According to DFT (r2SCAN), tetragonal AuCu2Pt5Y2 (No. 127) has an ω_p of 3.27 eV, a root-mean-square Fermi velocity of 4.12 ×10⁵ m/s, a ρ_0 × λ of 20.4 ×10⁻¹⁶ Ω m², a minimum plasma frequency of 3.05 eV, a maximum Drude plasma frequency of 3.67 eV and a ρλ along the most favorable axis of 16.8 ×10⁻¹⁶ Ω m².